Calculated properties

HgCuO2 (space group P2_1/c) by r²SCAN → calculated density 9.42 g/cm³, formation energy ΔEcp relative to the most competing phases 42 meV per atom, E_coh 3.05 eV/atom